Calculated properties

* NiAs-type TiAs in P6$_3$/mmc, no. 194, shear strain of +3% between the [11$\bar{2}$0] and [1$\bar{1}$00] directions: GGA-PBEsol electron-phonon resistivity at 300 K 37.7 μΩ-cm
* Hf$_6$MnTe$_2$ in P$\bar{6}$2m, no. 189: r²SCAN magnetic moment 0.24 μ_B/atom
* MgHg$_2$Pb$_2$Se$_5$ in I$\bar{4}$m2, no. 119: GGA-PBEsol enthalpy of formation -0.41 eV atom⁻¹
* NaPO$_3$ in P$\bar{1}$, no. 2, hydrogen interstitial ($\mathrm{H_{i}}$), defect formation energy minimized over growth conditions: r2SCAN with HSE06 band edges formation energy (charge +1, Fermi level at VBM) -2.08 eV, formation energy (charge -1, Fermi level at VBM) 6.37 eV
* CoPd$_2$Pt$_8$ in C2/m, no. 12: r²SCAN volume 14.9 A^3/atom
* KTa5O13 in Pbcm: r²SCAN V$_{zz}$(K) -3.10 ×10²¹ V/m², asymmetry parameter of the electric field gradient at K 0.62, K NQCC (absolute value) 4.53 MHz, highest NQR transition frequency for K 2.40 MHz
* Na2SrP2S6·8H2O in C2/c: r2SCAN+rVV10 V$_{zz}$(Sr) 3.50 ×10²¹ V/m², asymmetry parameter of the electric field gradient at Sr 0.63, Sr NQCC (absolute value) 25.8 MHz, highest NQR transition frequency for Sr 4.17 MHz, V$_{zz}$(P) 0.88 ×10²¹ V/m², asymmetry parameter of the electric field gradient at P 0.95
* InTe, neutral tellurium monovacancy ($\mathrm{V_{Te}}$) in a sheet, 36 atoms per supercell: HSE theoretical largest energy gap near the Fermi level 1.013 eV, theoretical E$_{gap}$ (HOMO-LUMO) 1.013 eV
* Cs$_2$ZrBr$_4$Cl$_2$ in C2/m, no. 12: r2SCAN+rVV10 shifted to the HSE06 gap long-wavelength refractive index 1.89, high-frequency relative permittivity 3.55, RI at 589 nm 1.94, Δn (long-wavelength limit) 0.053, birefringence at 589 nm 0.068, ν$_d$ 20
* SrZn$_6$Ga$_4$ in P$\bar{6}$m2, no. 187: r²SCAN λ$_{dip}$ (reflectance) 610 nm, reflectance at the dip minimum 72 %
* I$\bar{4}$2d ZnGeAs$_2$(110) deposited on P$\bar{4}$m2 AlGaAs$_2$(100) [zincblende (110)]: r2SCAN+rVV10 work of separation (WoS) 1.80 J/m2, d$_{min}$ across the interface 2.43 Å, interface dipole barrier 0.13 eV
* Mg2SnSiP4 in I-4: rVV10 lowest ω$_{opt}$(Γ) (< 0 if imaginary) 103.0 1/cm